First-principles data

We ran r²SCAN on intermetallic Ti₆Mn₅Rh (Immm) and found that its density is 6.70 g/cc.

We ran r2SCANh on BCu₃Se₄ (I-42m) and found that its density is 5.81 g/cc and its formation energy with respect to competing phases is 0 meV per atom.

When sarcopside Fe₃O₈P₂ (P2₁/c) is calculated with r2SCAN+U, the density is 3.91 g/cc and the formation energy with respect to competing phases is -26 meV per atom. Experimentally, it has a density of 3.94 g/cm³ (sarcopside, calculated from X-ray cell).

When Br₄Ga₆Hf₈N₈S₂Zn (P-3) is calculated with r2SCAN+rVV10, the density is 7.91 g/cc, the atomisation energy per atom is 5.71 eV per atom and the N(E_F) is 0.12 per eV per atom.

We ran r2SCAN+rVV10 on manganese cobalt antimonide (Mn₃CoSb₅) (P6₃mc) and found that its density is 7.25 g/cc, its formation energy with respect to competing phases is 104 meV per atom, its atomisation energy per atom is 3.37 eV per atom and its N(E_F) is 0.45 per eV per atom.

When amorphous Sb22S60Se18 is calculated with r2SCAN+rVV10, the density is 3.575 g/cc, the Young's modulus of elasticity is 14.055 GPa and the bond length (mean) is 2.379 angstrom.

When barium telluride (BaTe) (P6₃/mmc) is calculated with r2SCAN+rVV10, the density is 5.06 g/cc, the formation energy with respect to competing phases is 42 meV per atom and the atomisation energy per atom is 4.44 eV per atom. As measured, BaTe (Fm-3m) has a density of 5.13 g/cm³ (298 K) and a cohesive energy of 707 kJ/mol (heats of formation).

We ran r²SCAN on rubidium tantalum niobium oxide (Rb₂TaNbO₆) (R3m) and found that its density is 6.66 g/cc and its atomisation energy per atom is 6.06 eV per atom.